| Compound | Symmetry | Method | Result |
|---|---|---|---|
| ZrV2N | P4/nmm | SevenNet-l3i5 (machine-learned potential) | unit cell volume (Z = 2) 108.1 Å³; volume per atom 13.52 Å³ |
| Sr2MgZn | Cmmm | MS-PBEl | cell volume (8 atoms) 274.3 Å³; volume per atom 34.29 Å³ |